{"formula": "delafossite CuYO2", "sg": "R-3m, #166", "case": "holes", "xc": "r2SCAN + spin-orbit coupling", "S (900 K, doping 1e+18 cm⁻³) [μV/K]": 890, "S (900 K, doping 1e+19 cm⁻³) [μV/K]": 692, "S (900 K, doping 1e+20 cm⁻³) [μV/K]": 494, "S (900 K, doping 1e+21 cm⁻³) [μV/K]": 295}
{"formula": "Bi2PrO4Br", "sg": "P4/mmm, #123", "case": "electrons", "xc": "HSE06 hybrid DFT", "S (900 K, doping 1e+18 cm⁻³) [μV/K]": -484, "S (900 K, doping 1e+19 cm⁻³) [μV/K]": -289, "S (900 K, doping 1e+20 cm⁻³) [μV/K]": -120}
{"formula": "BaAl2Si3O4N4", "sg": "Cmc21", "case": "holes", "xc": "r2SCAN + spin-orbit coupling", "S (900 K, doping 1e+18 cm⁻³) [μV/K]": 786, "S (900 K, doping 1e+19 cm⁻³) [μV/K]": 588, "S (900 K, doping 1e+20 cm⁻³) [μV/K]": 390, "S (900 K, doping 1e+21 cm⁻³) [μV/K]": 194}
{"formula": "CuScHfSe4", "sg": "Imma", "case": "electrons", "xc": "r2SCAN + spin-orbit coupling", "remark": "The undoped crystal's own electrons and holes change the coefficient by 10 μV/K or more up to 10¹⁹ per cm³ at 300 K, up to 10¹⁹ at 600 K and up to 10²⁰ at 900 K, and the second set's often at heavier doping and lower temperature too. Those values hang on the gap, and on giving electrons and holes the same relaxation time. r2SCAN usually makes a gap too narrow. HSE06 gives these bands a gap of 0.47 eV", "S (900 K, doping 1e+18 cm⁻³) [μV/K]": -2, "S (900 K, doping 1e+19 cm⁻³) [μV/K]": -21, "S (900 K, doping 1e+20 cm⁻³) [μV/K]": -114}
{"formula": "CuSrTeF", "sg": "P4/nmm, #129", "case": "electrons", "xc": "HSE06 + spin-orbit coupling", "S (900 K, doping 1e+18 cm⁻³) [μV/K]": -571, "S (900 K, doping 1e+19 cm⁻³) [μV/K]": -376, "S (900 K, doping 1e+20 cm⁻³) [μV/K]": -207, "S (900 K, doping 1e+21 cm⁻³) [μV/K]": -118}
{"formula": "Y2C3", "sg": "I-43d", "case": "holes", "xc": "HSE06 + spin-orbit coupling", "S (900 K, doping 1e+18 cm⁻³) [μV/K]": -11, "S (900 K, doping 1e+19 cm⁻³) [μV/K]": -11, "S (900 K, doping 1e+20 cm⁻³) [μV/K]": -7, "S (900 K, doping 1e+21 cm⁻³) [μV/K]": 29}
{"formula": "elpasolite YNaRb2F6", "case": "electrons", "xc": "HSE06 + spin-orbit coupling", "S (900 K, doping 1e+18 cm⁻³) [μV/K]": -549, "S (900 K, doping 1e+19 cm⁻³) [μV/K]": -352, "S (900 K, doping 1e+20 cm⁻³) [μV/K]": -167}
{"formula": "WO3", "sg": "Cmcm, #63", "case": "electrons", "xc": "r2SCAN + spin-orbit coupling", "S (900 K, doping 1e+18 cm⁻³) [μV/K]": -668, "S (900 K, doping 1e+19 cm⁻³) [μV/K]": -471, "S (900 K, doping 1e+20 cm⁻³) [μV/K]": -282, "S (900 K, doping 1e+21 cm⁻³) [μV/K]": -110}
{"formula": "ordered CaTe0.8S0.2", "sg": "Immm, #71", "case": "holes", "xc": "HSE06 + spin-orbit coupling", "S (900 K, doping 1e+18 cm⁻³) [μV/K]": 560, "S (900 K, doping 1e+19 cm⁻³) [μV/K]": 365, "S (900 K, doping 1e+20 cm⁻³) [μV/K]": 189, "S (900 K, doping 1e+21 cm⁻³) [μV/K]": 66}
{"formula": "Bi4Ti3O12", "sg": "I4/mmm", "case": "electrons", "xc": "r2SCAN + spin-orbit coupling", "S (900 K, doping 1e+18 cm⁻³) [μV/K]": -595, "S (900 K, doping 1e+19 cm⁻³) [μV/K]": -398, "S (900 K, doping 1e+20 cm⁻³) [μV/K]": -218, "S (900 K, doping 1e+21 cm⁻³) [μV/K]": -115}
{"formula": "Ho2O2S", "sg": "P-3m1, #164", "case": "holes", "xc": "r2SCAN + spin-orbit coupling", "S (900 K, doping 1e+18 cm⁻³) [μV/K]": 726, "S (900 K, doping 1e+19 cm⁻³) [μV/K]": 528, "S (900 K, doping 1e+20 cm⁻³) [μV/K]": 332, "S (900 K, doping 1e+21 cm⁻³) [μV/K]": 147}
{"formula": "YbI2", "sg": "P-3m1, #164", "case": "holes", "xc": "HSE06 + spin-orbit coupling", "remark": "The holes are so heavy that they may hop rather than move in bands, which the calculation assumes", "S (900 K, doping 1e+18 cm⁻³) [μV/K]": 933, "S (900 K, doping 1e+19 cm⁻³) [μV/K]": 735, "S (900 K, doping 1e+20 cm⁻³) [μV/K]": 536, "S (900 K, doping 1e+21 cm⁻³) [μV/K]": 337}